Simulation summary

Cd3Zn2Te5 [Imm2] by Stillinger-Weber (force field) -> unit cell volume 632.3 Å³, number of formula units Z 2, volume per atom 31.62 Å³
La-Fe-Ga compound LaFe2Ga2 [I4/mmm] by optPBE-vdW -> unit cell volume (10 atoms) 182.7 Å³
Ti-Mo compound TiMo2 [Cmcm] by GGA-PBEsol -> unit cell volume (12 atoms) 183.6 Å³
K-Na-Bi compound K3Na3Bi2 [P3m1] by HSE -> unit cell volume 301.5 Å³, number of formula units Z 1
Mo-W-Al compound Mo2WAl9 [Fmmm] by vdW-DF2 -> unit cell volume 757.1 Å³, number of atoms in the cell 48
D022 tantalum trialuminide [I4/mmm] by OFR2 -> unit cell volume (Z = 2) 124.1 Å³
Ta-W-Ir compound Ta2WIr [Fm-3m] by rSCAN -> unit cell volume (Z = 4) 262.1 Å³
tetradymite-type Bi2Te2Se [R-3m] by r2SCAN+D3(BJ) -> unit cell volume (hexagonal axes, 15 atoms) 494.1 Å³
KLiSi2O5 [P21] by r²SCAN -> unit cell volume (18 atoms) 235.3 Å³, volume per atom 13.07 Å³
Ti-Cr-Mo-Co compound Ti4CrMoCo2 [P4/mmm] by PET-OMat-S (machine-learned potential) -> unit cell volume 112.7 Å³, number of formula units Z 1, volume per atom 14.09 Å³
PbHgS2 [R-3m] by r2SCAN+rVV10 -> unit cell volume (hexagonal axes, Z = 3) 383.9 Å³
Fr2WOCl5 [I4mm] by GGA-PBEsol -> unit cell volume 540.3 Å³, number of formula units Z 2, volume per atom 30.01 Å³
lead bismuth selenide (Pb7Bi4Se13) [C2/m] by r2SCAN+rVV10 -> unit cell volume (Z = 2) 1398 Å³, volume per atom 29.12 Å³
SrCa(O2)2 [C2] by r²SCAN -> unit cell volume 161.5 Å³, number of formula units Z 2
V2BP [P63/mmc] by r²SCAN -> unit cell volume 91.76 Å³, number of atoms in the cell 8, volume per atom 11.47 Å³
tantalum molybdenum rhodium silicide (Ta3Mo2Rh3Si4) [Pm] by r²SCAN -> unit cell volume 175.3 Å³, number of formula units Z 1, volume per atom 14.61 Å³